{"formula": "monoclinic C5H5AgO4", "sg": "C2/c", "xc": "r2SCAN+rVV10", "elastic constant (C46) [GPa]": -4.9}
{"formula": "Pd3Si", "sg": "C2/m", "xc": "DFT (r2SCAN)", "elastic constant (C11) [GPa]": 263, "elastic constant (C12) [GPa]": 148, "elastic constant (C13) [GPa]": 155, "elastic constant (C22) [GPa]": 221, "elastic constant (C23) [GPa]": 107, "elastic constant (C33) [GPa]": 207}
{"formula": "tetragonal InMgSn2Sr", "sg": "I-4m2", "xc": "DFT (r2SCAN)", "elastic constant (C11) [GPa]": 70.6, "elastic constant (C12) [GPa]": 21.5, "elastic constant (C13) [GPa]": 32.2, "elastic constant (C33) [GPa]": 62.3, "elastic constant (C44) [GPa]": 3.3, "elastic constant (C66) [GPa]": 15.2}
{"formula": "Pd3Pt4Cu", "sg": "C2/m", "xc": "DFT (r2SCAN)", "elastic constant (C46) [GPa]": -10.6}
{"formula": "monoclinic BaCaGaGeN", "sg": "P2_1/m", "xc": "DFT (r2SCAN)", "elastic constant (C44) [GPa]": 30.2, "elastic constant (C55) [GPa]": 33.2, "elastic constant (C66) [GPa]": 35.6, "elastic constant (C15) [GPa]": 5.9, "elastic constant (C25) [GPa]": -2.5, "elastic constant (C35) [GPa]": 17.4}
{"formula": "Sr2Co(BO3)2", "sg": "C2/m", "xc": "r2SCAN+U", "elastic constant (C44) [GPa]": 25.0, "elastic constant (C55) [GPa]": 33.7, "elastic constant (C66) [GPa]": 77.1, "elastic constant (C15) [GPa]": 1.5, "elastic constant (C25) [GPa]": 0.3, "elastic constant (C35) [GPa]": 3.5}
{"formula": "rhombohedral CoO6Rh2Ti", "sg": "R3", "xc": "r2SCAN+U", "elastic constant (C15) [GPa]": 1.5}
{"formula": "monoclinic Ga3Mg3Pd", "sg": "C2/m", "xc": "DFT (r2SCAN)", "elastic constant (C46) [GPa]": 3.0}